DFT results

B2K3Nb3O12 (space group P31m, trigonal), temperature: 300, grain: 20 by Boltzmann equation in r2SCAN => mean relative phonon linewidth at 300 K (BTE, r2SCAN) 10.5 %